Computed values

1. Ba2HgBi (Fm-3m): r2SCAN+rVV10 average volume per atom 37.2 Å3/atom